Calculated properties

We ran hybrid DFT (HSE06) on CsCuO in I4/mmm and found that its computed bandgap energy is 2.48 eV.
We ran hybrid DFT (HSE06) on CdPbS2 in P4/mmm and found that its density of electronic states g(E) within roughly 0.4 eV on either side of the Fermi level is 0.076 states/eV per atom.
When Ba2LuZrHO5 in Cm is calculated with an estimate of Ce³⁺'s light (r2SCAN+U ΔSCF and a learned potential's force constants), the estimated ΔE_Stokes(Ce³⁺) is 0.39 eV and the estimated FWHM of each of the two Ce³⁺ emission bands at 300 K is 298 meV.
When Al on Zn's site in ZnGaAsS in R3m (in the growth that favours it most) is calculated with r2SCAN with HSE06 band edges, the energy of formation for net charge +1 with the electron chemical potential at the VBM is -0.56 eV, the energy of formation for net charge 0 with the electron chemical potential at the VBM is 1.34 eV and the energy of formation for net charge -1 with the electron chemical potential at the VBM is 3.95 eV.
We ran PBEsol+DMFT on Cu3FeS4 in I-42m and found that its maximum long-time d-shell magnetic moment in the paramagnetic phase is 1.691 μB, its largest instantaneous d-electron local moment is 2.357 μB and its quasiparticle mass enhancement is 2.459.
When CrHfVO6 in P42nm is calculated with r2SCAN + SOC, the mL(Cr) with spins along the c direction is -0.028 μB, the mL(V) with spins along the c direction is -0.005 μB, the orbital moment μL of Cr for spins parallel to the a axis is -0.027 μB and the orbital moment μL of V for spins parallel to the a axis is -0.005 μB.
We ran DFT (r2SCAN) on Sc3Ni8Pd in R3m and found that its computed bandgap energy is 0.00 eV.
We ran hybrid DFT (HSE06) on NbN (niobium(III) nitride) in Fm-3m and found that its ΔEf is -1.04 eV per atom. When NbN (phase not stated) is measured, the formation enthalpy is -236.4 kJ/mol (298.15 K).